Computed values

We ran MACE-MPA-0 (machine-learned potential) on Be2ZnHg5S8 in C2, No. 5 and found that its cell volume (32 atoms) is 707.5 Å³.